First-principles data

| Crystal | Symmetry | Case | Theory | Result |
|---|---|---|---|---|
| K₂ZnTe₂ | Ibam | - | r2SCAN+rVV10 shifted to the HSE06 gap | index of refraction for a-polarized light (589 nm) 2.27; n_b(589 nm) 2.31; real part of the refractive index for E ∥ c at 589 nm 2.41 |
| SrFeIrO₅ | P1̄ | - | r2SCAN+U | effective hole mass along a direction tilted 3° from the c axis 1.5 m_0; effective mass of holes at 20° to the b-axis 22 m_0 |
| RbMgBiBr₆ | P312 | - | DFT-PBEsol | lowest Γ-point phonon frequency excluding acoustic modes (imaginary reported as negative) 24.05 1/cm; average electronic part of the relative permittivity 3.454; isotropically averaged refractive index n(λ → ∞) 1.859; extraordinary minus ordinary refractive index -0.204 |
| ScCoRu | Imma | - | r2SCAN+SOC | m_L(Co) with spins along the a direction 0.066 μB; m_orb(Co) for M ∥ b 0.072 μB |
| Ni2ZrAl | Fm-3m | - | optB86b-vdW | E_f -0.6 eV/atom |
| GeSeS | P2₁/c | Sb_Ge center, in the growth limit that most favours this defect | r2SCAN+rVV10 with HSE06 band edges | defect formation enthalpy with the Fermi energy at midgap 1.14 eV |
| MgCrF₆ | P312 | - | DFT-HSE06 | computed energy gap 3.1 eV |
| LaYZn₂Ga₂ | P3m1 | - | DFT-r2SCAN | La 5d projected DOS at the Fermi level (states/eV per La atom) 0.26; La 4f projected DOS at the Fermi level (states/eV per La atom) 0.020; Y 4d projected DOS at the Fermi level (states/eV per Y atom) 0.27; Zn 3d projected DOS at the Fermi level (states/eV per Zn atom) 0.007; Ga 4s projected DOS at the Fermi level (states/eV per Ga atom) 0.003; Ga 4p projected DOS at the Fermi level (states/eV per Ga atom) 0.11 |
| Zr₆IrSn₂ | P6̄2m | - | DFT-r2SCAN | avg. Bader vol. (Zr) 18.0 Å³; avg. Bader vol. (Ir) 29.0 Å³; avg. Bader vol. (Sn) 30.7 Å³ |
| trigonal AlPO₄(0001) covered by trigonal Se(101̄0) | - | - | r2SCAN+rVV10 | W_sep 0.60 J/m^2; minimum atom–atom distance between film and substrate 2.36 Å; interface dipole (ID) -3.58 eV |
| AgGaTeS | Cc | Ni_Ga center | r2SCAN+rVV10, against HSE06's band edges | acceptor ionization energy ΔE_A from the valence band edge 0.52 eV; deepest defect level measured from the nearest band edge 0.52 eV; photon energy ħω_max at the maximum of the defect emission band 0.95 eV; classical barrier for nonradiative carrier capture 1.42 eV |
| Rh₂SnAs | P2₁/m | - | DFT-r2SCAN | stiffness coefficient c44 70.9 GPa; stiffness coefficient c55 92.4 GPa; stiffness coefficient c66 91.5 GPa; stiffness coefficient c15 14.8 GPa; stiffness coefficient c25 6.4 GPa; stiffness coefficient c35 -8.7 GPa |